| compound | space group | case | method | remark | result |
|---|---|---|---|---|---|
| PtIr2 | P-3m1, no. 164 | - | r2SCAN+rVV10 | - | cell volume per atom 14.6 A^3/atom |
| Rb2Zn3PdF12 | R-3m, no. 166 | - | r2SCAN shifted to the HSE06 gap | - | calculated absorption onset energy minus bandgap 0.14 eV; E_onset (direct absorption, α = 10/μm) 3.72 eV; 589 nm absorption coefficient due to k-conserving transitions 0.00 per μm; photovoltaic efficiency limit of a 0.5 μm film from direct optical transitions 6.9 % |
| NbSn3 | Imm2, no. 44 | - | r²SCAN | - | reflectivity at 450 nm 60 %; reflectivity at 550 nm 54 %; reflectivity at 633 nm 55 %; reflectivity at 650 nm 54 % |
| NaSr2GdSn12O16 | Pm, no. 6 | - | r²SCAN | - | E_form -1.77 eV per atom |
| Zn2SnSe4 | I-4, no. 82 | Zn on the Sn site, in the growth that favours it most | r2SCAN+rVV10 with HSE06 band edges | further charges may be stable | formation energy for E_F in the middle of the band gap 1.38 eV |
| Ti4GaC3 MAX phase | - | - | r²SCAN | - | EPC constant λ 0.20; proportion of the total e-ph coupling strength λ carried by the three lowest-lying branches 31 %; superconducting T_c 0.00 K; anisotropic superconducting transition temperature 0.00 K; phonon-enhanced Sommerfeld coefficient 4.8 mJ/(K² mol of formula units); total density of states at E_F (spin up + spin down) 0.21 per eV per atom |
| AlSe | P63/mmc, no. 194 | - | r2SCAN + spin-orbit coupling | - | electrical conductivity per relaxation time σ/τ of the undoped material at 900 K 0.0016 ×10¹⁸ per Ω m s |
| β-Mg3As2 | - | - | r2SCANh | without LO-TO splitting | top zone-centre optical mode 295 cm⁻¹ |